Computed values

Calculations on Al on Zn's site next to a vacancy of O in InGaZnO4 (space group P2/m) (an ordered alloy) with HSE yield a metastable triple donor level (3+/2+) above E_v of 2.46 eV, a metastable triple donor level (3+/2+) below E_c of 0.52 eV, a metastable double donor level (2+/+) above E_v of 2.16 eV and a metastable double donor level (2+/+) below E_c of 0.82 eV.
Calculations on the vacancy–Si complex (V(O)–Si(Ge)) in hexagonal germanium dioxide with HSE (remark: Si_Ge–v_O(+2) may not be converged) yield a metastable double donor level (2+/+) above E_v of 3.22 eV and a metastable double donor level (2+/+) below E_c of 2.25 eV.